Cs2GeCl2F2 (Pnma), (010) surface | r2SCAN+rVV10 (remark: perhaps lowered by a distortion) | surface energy per unit area: 0.2 J m-2
Y₆Pd₅Cu (No. 65) | DFT (r2SCAN) | elastic stiffness constant C44: 31.2 GPa | elastic stiffness constant C55: 31.4 GPa | elastic stiffness constant C66: 37.3 GPa
PH₂F₃ (No. 63) | HSE06+D3 | theoretical smallest direct gap: 8.519 eV
Rb₂NaNpS₄ (No. 10) | r2SCAN+rVV10 | ΔEf: -1.5 eV per atom
Ga₄BAs₅ (No. 119), uniaxially strained by -1% along [100] | GFN1-xTB (tight binding) | average volume per atom: 21 Å³ per atom
TaTi₃Mo₂Pt₂ (No. 107) | PET-OMAD-S (machine-learned potential) | vt (polycrystal): 2.294 km s⁻¹ | elastic Debye temperature θD: 307.6 K
Hf₄FeNi (No. 97) | DFT (r2SCAN) | density of electronic states at εF: 0.96 per eV per atom
amorphous C65B26N9 at 2.382 g/cm³ | r2SCAN+rVV10 (remark: a learned potential made the glass; this method failed its lab check; its conductivities tend to be low) | Allen-Feldman thermal conductivity at 600 K: 2.79 W m⁻¹ K⁻¹